{"compound": "O7 Sc3 Ta1", "space_group": "C2221, no. 20", "method": "SevenNet-l3i5 (machine-learned potential)", "minimum optical phonon frequency ω_min at the Γ point (imaginary modes negative) [cm⁻¹]": -80.78}
{"compound": "Pt1 Ta1", "space_group": "Pmma, no. 51", "method": "hybrid DFT (HSE06)", "minimum optical phonon frequency ω_min at the Γ point (imaginary modes negative) [cm⁻¹]": 49.54}
{"compound": "Ni4 Rh1 W1", "space_group": "F-43m, no. 216", "method": "hybrid DFT (HSE06)", "minimum optical phonon frequency ω_min at the Γ point (imaginary modes negative) [cm⁻¹]": 106.7}
{"compound": "CsKS", "space_group": "P42/mmc", "method": "DFT (PBEsol)", "minimum optical phonon frequency ω_min at the Γ point (imaginary modes negative) [cm⁻¹]": 47.54, "average high-frequency dielectric constant": 3.460, "long-wavelength refractive index n∞ averaged over polarisation directions": 1.860}
{"compound": "Os1 Sc2 Zn3", "space_group": "P4/mmm, no. 123", "method": "SevenNet-0 (machine-learned potential)", "minimum optical phonon frequency ω_min at the Γ point (imaginary modes negative) [cm⁻¹]": 65.36}
{"compound": "Al1 Ga3 In1 Sb5", "space_group": "Imm2, no. 44", "method": "PET-OMat-S (machine-learned potential)", "minimum optical phonon frequency ω_min at the Γ point (imaginary modes negative) [cm⁻¹]": 38.28, "isotropic average of the lattice thermal conductivity tensor at room temperature [W/mK]": 10.53, "orientation-averaged phonon thermal conductivity at room temperature for isotopically pure material [W/mK]": 10.62}
{"compound": "Al1 In1 N2", "space_group": "R-3m, no. 166", "method": "DFT (r2SCAN)", "minimum optical phonon frequency ω_min at the Γ point (imaginary modes negative) [cm⁻¹]": 190.2, "isotropic average of the lattice thermal conductivity tensor at room temperature [W/mK]": 13.60, "κph(300 K) perpendicular to the c axis [W/mK]": 13.11, "lattice thermal conductivity in the c direction at room temperature [W/mK]": 14.60, "orientation-averaged phonon thermal conductivity at room temperature for isotopically pure material [W/mK]": 13.62}
{"compound": "PtNiO4", "space_group": "C2/m", "method": "r2SCAN+D3(BJ)", "minimum optical phonon frequency ω_min at the Γ point (imaginary modes negative) [cm⁻¹]": 201.0}
{"compound": "Al2 Ga1 N3", "space_group": "I4/mmm, no. 139", "system": "biaxially strained by -2.4% in the (001) plane", "method": "DFT (PBEsol)", "minimum optical phonon frequency ω_min at the Γ point (imaginary modes negative) [cm⁻¹]": 208.5, "isotropic average of the lattice thermal conductivity tensor at room temperature [W/mK]": 31.78, "κph(300 K) perpendicular to the c axis [W/mK]": 37.19, "orientation-averaged phonon thermal conductivity at room temperature for isotopically pure material [W/mK]": 32.02}
{"compound": "AlIn3N2PAs", "space_group": "P1", "system": "-2% uniaxial strain along [001]", "method": "hybrid DFT (HSE06)", "minimum optical phonon frequency ω_min at the Γ point (imaginary modes negative) [cm⁻¹]": 83.12}
{"compound": "Be1 C1 N2", "space_group": "I-4m2, no. 119", "system": "ε_[001] = +2%, uniaxial", "method": "PET-OMat-S (machine-learned potential)", "minimum optical phonon frequency ω_min at the Γ point (imaginary modes negative) [cm⁻¹]": 350.9, "isotropic average of the lattice thermal conductivity tensor at room temperature [W/mK]": 56.52, "κph(300 K) perpendicular to the c axis [W/mK]": 58.38, "lattice thermal conductivity in the c direction at room temperature [W/mK]": 52.78, "orientation-averaged phonon thermal conductivity at room temperature for isotopically pure material [W/mK]": 56.65}
{"compound": "Ge1 K4 P4 Si1", "space_group": "I222, no. 23", "system": "ε_[001] = -2%, uniaxial", "method": "DFT (PBEsol)", "minimum optical phonon frequency ω_min at the Γ point (imaginary modes negative) [cm⁻¹]": 74.16, "average high-frequency dielectric constant": 5.925, "long-wavelength refractive index n∞ averaged over polarisation directions": 2.434}
{"compound": "LaPtSb", "space_group": "P3m1", "method": "hybrid DFT (HSE06)", "minimum optical phonon frequency ω_min at the Γ point (imaginary modes negative) [cm⁻¹]": 35.95}
{"compound": "Ba2 La1 S3", "space_group": "P-3m1, no. 164", "system": "in the Ca2LaS3 lattice", "method": "DFT (r2SCAN)", "minimum optical phonon frequency ω_min at the Γ point (imaginary modes negative) [cm⁻¹]": 109.7}
{"compound": "Al1 Ba1 Ge1", "space_group": "P-6m2, no. 187", "method": "WC", "minimum optical phonon frequency ω_min at the Γ point (imaginary modes negative) [cm⁻¹]": 53.74}
{"compound": "B1 Be2 F2 K1 O3", "space_group": "R32, no. 155", "measured": "refractive index 1.478 (single crystal, at 632.8 nm, in the basal plane), size of the birefringence 0.0848 (single crystal, at 546 nm)", "method": "DFT (PBEsol)", "minimum optical phonon frequency ω_min at the Γ point (imaginary modes negative) [cm⁻¹]": 76.68, "average high-frequency dielectric constant": 2.219, "long-wavelength refractive index n∞ averaged over polarisation directions": 1.490, "birefringence (ne − no)": -0.091}
{"compound": "Mo2 Ta1", "space_group": "Cmcm, no. 63", "method": "SevenNet-0 (machine-learned potential)", "minimum optical phonon frequency ω_min at the Γ point (imaginary modes negative) [cm⁻¹]": 66.46}
{"compound": "Co2 Ga1 Y3", "space_group": "P4/mmm, no. 123", "system": "(001)-plane biaxial strain: -2.25%, cell clamped out of plane", "method": "hybrid DFT (HSE06)", "minimum optical phonon frequency ω_min at the Γ point (imaginary modes negative) [cm⁻¹]": 89.51}
{"compound": "In1 Sb1 Te3", "space_group": "Cmc21, no. 36", "method": "rVV10", "minimum optical phonon frequency ω_min at the Γ point (imaginary modes negative) [cm⁻¹]": 28.26}
{"compound": "Ir2Pt", "space_group": "Immm", "method": "DFT (PBEsol)", "minimum optical phonon frequency ω_min at the Γ point (imaginary modes negative) [cm⁻¹]": 111.6, "electron-phonon coupling parameter": 0.445, "electron MFP at room temperature [nm]": 6.085}
{"compound": "BiN2F5", "space_group": "Immm", "method": "PBEsol+D3", "remark": "doubtful: it relaxed to a cell whose proportions differ from the given one's by over 8%", "minimum optical phonon frequency ω_min at the Γ point (imaginary modes negative) [cm⁻¹]": 63.42}
{"compound": "Cd2HgZnSe3S", "space_group": "Pmm2", "system": "+1.2% biaxial strain in the (001) plane", "method": "Stillinger-Weber (force field)", "minimum optical phonon frequency ω_min at the Γ point (imaginary modes negative) [cm⁻¹]": 63.35}
{"compound": "Fe1 Ta5", "space_group": "P4/mmm, no. 123", "system": "biaxially strained by -1.2% in the (100) plane", "method": "EAM (force field)", "minimum optical phonon frequency ω_min at the Γ point (imaginary modes negative) [cm⁻¹]": 62.97}
{"compound": "Sn5Si2C", "space_group": "P3m1", "method": "GFN1-xTB (tight binding)", "minimum optical phonon frequency ω_min at the Γ point (imaginary modes negative) [cm⁻¹]": -34.77}
{"compound": "Ba1 Ca2 Ir1 La1", "space_group": "P4/mmm, no. 123", "method": "DFT (PBEsol)", "minimum optical phonon frequency ω_min at the Γ point (imaginary modes negative) [cm⁻¹]": 41.41}
{"compound": "C1 In1 Ta2", "space_group": "R3m, no. 160", "method": "DFT (PBEsol)", "minimum optical phonon frequency ω_min at the Γ point (imaginary modes negative) [cm⁻¹]": 80.24}
{"compound": "As4 Ge1 Sn1 Zn2", "space_group": "I-4, no. 82", "method": "DFT (PBEsol)", "minimum optical phonon frequency ω_min at the Γ point (imaginary modes negative) [cm⁻¹]": 62.26}
{"compound": "Co3 V2", "space_group": "I4/mmm, no. 139", "system": "under 16 GPa pressure", "method": "DFT (PBEsol)", "minimum optical phonon frequency ω_min at the Γ point (imaginary modes negative) [cm⁻¹]": 112.2}
{"compound": "Na2TeI6", "space_group": "P-31m", "system": "on the lattice of Ag2TeI6", "method": "rVV10", "minimum optical phonon frequency ω_min at the Γ point (imaginary modes negative) [cm⁻¹]": 21.43}
{"compound": "K1 Na1 O4 Se1", "space_group": "I-4, no. 82", "method": "SevenNet-l3i5 (machine-learned potential)", "minimum optical phonon frequency ω_min at the Γ point (imaginary modes negative) [cm⁻¹]": 54.80}
{"compound": "In2 Te5", "space_group": "I4/m, no. 87", "system": "biaxially strained by -3% in the (001) plane", "method": "DFT (r2SCAN)", "minimum optical phonon frequency ω_min at the Γ point (imaginary modes negative) [cm⁻¹]": 44.74, "average high-frequency dielectric constant": 12.74, "long-wavelength refractive index n∞ averaged over polarisation directions": 3.570}
{"compound": "As1 Na1 O4 Zn1", "space_group": "I-4, no. 82", "system": "uniaxial ε_[100] = +2%, ε⊥ = 0", "method": "DFT (PBEsol)", "minimum optical phonon frequency ω_min at the Γ point (imaginary modes negative) [cm⁻¹]": 103.6, "average high-frequency dielectric constant": 2.936, "long-wavelength refractive index n∞ averaged over polarisation directions": 1.713}